HISS+SOC gives a slab model of the (110) surface of ordered In0.5Ga0.5As (roughly 8 Å in thickness, outermost As sites occupied by Sb) an IP of 5.0 eV.

PBE0 predicts that the sulfur–germanium complex (S_O–Ge_Si) in α-quartz silicon(IV) oxide (remark: the host may rearrange around Ge_Si–S_O(-2)) has a (-1/-2) level relative to the valence band maximum of 7.28 eV.

DFT-r2SCAN gives paired Al-on-Ta and Ta-on-Al antisites in Ta4AlC3 MAX phase (charge: 0) a total energy change on exchanging the positions of two nearby atoms of 2.54 eV.

DFT-r2SCAN predicts that Ba3RuO6 (P2_1/c) (remark: the magnetic order is undecided) has a magnetic moment of 0.2 μB/atom.

r2SCAN+rVV10 gives NaInSn2Br8 (P2/m) an occupation n_4p per Br atom of 5.4 and an occupied Br 4p band center relative to the valence band maximum of -2.32 eV.

DFT-r2SCAN gives Ti5PdZn2 (I4/mmm) an unscreened Drude plasma frequency ħω_p of 3.12 eV, a lowest of the three principal unscreened plasma energies of 0.91 eV, a ħω of the lowest plasmon of 14.19 eV, a −ε_1/ε_2 at 633 nm of 0.19, an opaque-surface solar absorptance α_sol of 40 % and a T_vis of a 10 nm film of 28 %.

DFT-r2SCAN gives Ti2Au6Zn (C2/m) a formation energy from the elements of -0.3 eV per atom.

DFT-r2SCAN predicts that Pa6NpN12 (R-3) has an in-plane (ab) electron effective mass of 36 m₀ and an electron mass parallel to the c-axis of 38 m₀.

DFT-r2SCAN gives Hf2Mn (I4/mmm) (same cell size and shape as Ta2Mn) a C13 of 141.2 GPa, a C33 of 319.0 GPa, a C44 of 56.00 GPa, a Poisson's ratio (Hill) of 0.343, a longitudinal wave speed c_L in a polycrystal of 4.518 km/s and a polycrystalline transverse sound velocity of 2.208 km/s.

r2SCAN+rVV10 predicts that Tl2CeBr2Cl4 (C2/m) has a cell volume per atom of 31 Å³/atom.

r2SCAN+rVV10 predicts that the molybdenum diboride (01−12)/gold(001) interface has a separation work of 2.98 J/m², a work of adhesion (lesser of the work of separation and twice the metal surface energy) of 2.79 J/m², a Young's contact angle of 0 ° and an interfacial distance of 1.82 Å.

DFT-HSE06 predicts that Sr4Sn3O10 (I4/mmm) has a computed band gap of 3.5 eV.

r2SCAN + spin-orbit coupling gives C10H11N3O4 (P-1) a spin splitting of the valence band of 0.00 meV, a spin-splitting parameter α of the valence band of 0.00 eV Å, a SOC-induced conduction-band spin splitting of 0.00 meV and a spin-splitting coefficient α for conduction electrons of 0.00 eV Å.

DFT-HSE06 predicts that Rb2Si3B2O10 (Fdd2) has a computed band gap of 7.3 eV.

DFT-HSE06 gives LiMgPtSn (F-43m) a formation energy from the elements of -0.8 eV per atom.

DFT-r2SCAN gives Ta5W4B2 (Cmmm) (spin-restricted) a density of 17.01 g/cm³, an atomization energy per atom of 7.99 eV per atom and an electronic density of states at the Fermi level N(E_F) of 0.433 per eV per atom.

r2SCAN+rVV10 predicts that NaRhBr4 (C2/m) has a layer height h from lowest to highest nucleus of 2.97 Å, a centre-to-centre layer separation in the crystal of 5.76 Å and a shortest distance between atoms in adjacent layers of 3.62 Å.

N12 gives ordered InAs0.75Sb0.25 (R3m) (-1% biaxial strain parallel to (0001)) a cell volume per atom of 29 Å³/atom.

DFT-r2SCAN predicts that a (1 0 0)-oriented body-centered cubic elemental barium surface (outermost layer a half-occupied layer of Ba, subsurface Ba) has a surface formation energy of 0.4 J/m².

DFT-r2SCAN predicts that MoPd4Ag (Pmmm) has a G of 72.7 GPa, a Young's modulus of 193 GPa, a lateral contraction ratio ν of 0.33, a density of 11.4 g/cm³, a bulk modulus under hydrostatic loading of 184 GPa and an A_U of 0.85.

DFT-r2SCAN gives La2Ni3IrSi4 (P-4m2) a G of 74.8 GPa, a Young's modulus of 190 GPa, a lateral contraction ratio ν of 0.27, a density of 7.67 g/cm³, a bulk modulus under hydrostatic loading of 136 GPa and an A_U of 0.60.

DFT-r2SCAN predicts that Li3In(BO3)2 (P2_1/c) has a m*_DOS (electrons) of 0.62 m₀, an effective conduction band density of states (300 K) of 1.2e+19 cm⁻³, an energy distance from the lowest conduction band to the next of 0.95 eV, a m_h* of 6.0 m₀, a density-of-states mass m_d* for holes of 9.3 m₀ and a valence band effective density of states N_v at 300 K of 7.2e+20 cm⁻³.

r2SCAN+rVV10 gives CuAlTe2 (Pm) an elastic stiffness constant C11 of 87.3 GPa, an elastic stiffness constant C12 of 2.7 GPa, an elastic stiffness constant C13 of 12.0 GPa, an elastic stiffness constant C22 of 87.5 GPa, an elastic stiffness constant C23 of 11.7 GPa and an elastic stiffness constant C33 of 23.0 GPa.

r2SCAN+rVV10 gives a-Si0.52La0.35Al0.13O0.94N0.55 (remark: a learned potential made the glass) a glass-limit thermal conductivity at 300 K from Cahill's formula of 0.98 W/m·K, a high-T Cahill-Watson-Pohl minimum thermal conductivity of 1.1 W/m·K, a speed of sound (longitudinal) of 5.59 km/s and a shear wave speed of 3.01 km/s.

DFT-r2SCAN predicts that Y2GeSb (Cmcm) has an a of 4.357 Å, a b-axis lattice constant of 23.24 Å, a lattice parameter c of 4.177 Å, a density of 5.844 g/cm³, a mean nearest-neighbour distance of 2.966 Å and a closest atom–atom distance of 2.878 Å.

r2SCAN+rVV10 with HSE06 band edges predicts that interstitial hydrogen in Ag2GeTe2S (Cmc2_1) has a ZPL position for hole capture by a center of charge 0 of 0.43 eV and a ΔE_b (classical, nonradiative hole capture, q = 0) of 0.01 eV.

r2SCAN+rVV10 gives PmCl2F (R3m) a m*_DOS (electrons) of 1.2 m₀, an effective conduction band density of states (300 K) of 3.2e+19 cm⁻³, an energy distance from the lowest conduction band to the next of 1.05 eV, a m_h* of 1.3 m₀, a density-of-states mass m_d* for holes of 1.7 m₀ and a valence band effective density of states N_v at 300 K of 5.8e+19 cm⁻³.

DFT-PBEsol gives SrCaCl2Br2 (P-1) a cell volume per atom of 30 Å³/atom.

DFT-r2SCAN predicts that NdTi5Sb (R3m) (remark: 4f moments left out) has a magnetic moment of 0.0 μB/atom.

Boltzmann equation in r2SCAN gives ilmenite-type CuVO3 (R-3) an off-diagonal share of the lattice thermal conductivity at 300 K from r2SCAN Boltzmann transport of 12.92 %, a max/min LTC anisotropy at 300 K (DFT-r2SCAN + BTE) of 1.69, a r2SCAN BTE phonon thermal conductivity κ_ph in the direction of poorest heat conduction at 300 K of 2.74 W/m·K, a ⟨Γ/ω⟩ (phonon BTE, r2SCAN, 300 K) of 3.83 % and an orientation-averaged phonon thermal conductivity at 300 K from r²SCAN Boltzmann transport calculations of 4.00 W/m·K.

DFT-r2SCAN gives CaMg3Si4O12 (C2) a peak electromechanical coupling k² of the shear thickness mode of 0.9 %, a maximum effective transverse piezoelectric coefficient e_31,f of 0.28 C m⁻² and a largest energy harvesting figure of merit e_31,f²/ε of 1.2 GPa.

DFT-r2SCAN predicts that Zr2SnN (R-3m) has an unscreened Drude plasma frequency ħω_p of 5.55 eV, a lowest of the three principal unscreened plasma energies of 4.22 eV, a ħω of the lowest plasmon of 15.40 eV, a −ε_1/ε_2 at 633 nm of 0.19, an opaque-surface solar absorptance α_sol of 38 % and a T_vis of a 10 nm film of 28 %.